We ran Boltzmann equation in PBEsol on SnAl2O5 [Cm, #8] (temperature: 300, grain: 20) and found that its mean κL at room temperature (BTE, PBEsol) is 20.40 W/m-K, its lattice thermal conductivity along the least conductive direction at room temperature (BTE, PBEsol) is 10.20 W/m-K, its lattice thermal conductivity anisotropy κ_max/κ_min at room temperature (PBEsol, BTE) is 3.32, its average phonon linewidth-to-frequency ratio at room temperature from the Boltzmann transport equation with PBEsol is 1.05 %, its relative contribution of phonon coherences to the lattice thermal conductivity at room temperature (BTE, PBEsol) is 1.11 % and its mean phonon thermal conductivity κph at room temperature and 20 nm grain size from the Boltzmann transport equation with PBEsol force constants is 7.06 W/m-K.